Task: estimate the r²SCAN result for Ga2ZnSe3S (space group P1, triclinic) (absolute temperature 600 K).
Answer: frequency below which heat is carried (50%) 42 cm-1 and frequency below which heat is carried (90%) 72 cm-1

Task: estimate the r²SCAN+rVV10 with dielectric-dependent hybrid r²SCAN band edges result for F-43m ZnSe(110) on P-4m2 AlGaAs2(100) [zincblende (110)] (remark: not checked against measurements).
Answer: valence offset (film less substrate) -1.01 eV and conduction offset (film less substrate) -0.12 eV